First-principles data

K2CaCdP2 (space group Ibam) by r²SCAN+rVV10 => hole effective mass along a 0.69 m₀, effective mass of holes in the c direction 1.4 m₀, hole eff. mass (b direction) 5.1 m₀
K<sub>2</sub>TlNpS<sub>4</sub> (space group P2/m) by r²SCAN+rVV10 => hole effective mass at 2 degrees from the crystallographic c direction 0.62 m₀, hole eff. mass (b direction) 2.2 m₀, hole effective mass m<sub>h</sub>* at 2° from the (100) normal 23 m₀
C15H16N2OS (space group P21) by r²SCAN+rVV10 => hole eff. mass (b direction) 17 m₀, hole effective mass at 6 degrees from the crystallographic c direction 19 m₀, hole effective mass m<sub>h</sub>* at 6° from the (100) normal 48 m₀
CuMg<sub>5</sub>Cl<sub>12</sub> (space group C2/m) by r²SCAN+rVV10 => hole effective mass m<sub>h</sub>* at 2° from the (100) normal 12 m₀, hole eff. mass (b direction) 41 m₀
SrLaAgS<sub>3</sub> (space group Pnma) by r²SCAN+rVV10 => effective mass of holes in the c direction 0.86 m₀, hole eff. mass (b direction) 1.4 m₀, hole effective mass along a 3.4 m₀
C<sub>6</sub>H<sub>20</sub>N<sub>4</sub>Si (space group P-1) by r²SCAN+rVV10 => effective hole mass along a direction 4 degrees from the crystallographic b axis 1.7 m₀, effective mass of holes at an angle of 17° to [101] 3.4 m₀, effective mass of holes at an angle of 21° to [10−1] 32 m₀
Sr<sub>2</sub>MnNbO<sub>6</sub> (space group C2/c) by r²SCAN+U => effective hole mass m<sub>h</sub> parallel to [101] 0.94 m₀, hole eff. mass (b direction) 1.2 m₀, effective mass of holes at an angle of 2° to [10−1] 1.5 m₀
NaRaSc(BO<sub>3</sub>)<sub>2</sub> (space group R-3) by r²SCAN => m<sub>h</sub> (∥ ab) 1.2 m₀
Tl<sub>3</sub>BiPu<sub>2</sub>Se<sub>6</sub> (space group C2/m) by r²SCAN+rVV10 => hole effective mass m<sub>h</sub>* at 14° from the (100) normal 3.6 m₀, hole eff. mass (b direction) 9.6 m₀, hole effective mass at 14 degrees from the crystallographic c direction 10 m₀
Sc2Se3 (space group P-31c) by r²SCAN => m<sub>h</sub> (∥ ab) 0.38 m₀, effective mass of holes in the c direction 1.3 m₀
Cs<sub>3</sub>I<sub>2</sub>Cl (space group P-3m1) by r²SCAN+rVV10 => m<sub>h</sub> (∥ ab) 3.4 m₀, effective mass of holes in the c direction 36 m₀
Sr<sub>3</sub>CeTh<sub>2</sub>As<sub>6</sub> (space group C2/m) by r²SCAN+rVV10 => hole effective mass along a 0.70 m₀, hole eff. mass (b direction) 0.70 m₀, effective mass of holes along c* 1.1 m₀